DFT results

[HSE06] Ba3CdTa2O9 (#164): net magnetic moment = 0.00 μB/formula unit
[r2SCAN] Li24PtNb7O32 (#160) (remark: the magnetic order is undecided): net magnetic moment = 1.00 μB/formula unit
[LDA (VWN)] CdCl2-type NiI2 (remark: not the ground state): net magnetic moment = 1.86 μB/formula unit
[r2SCAN] SrLaY2Co (#123): net magnetic moment = 0.00 μB/formula unit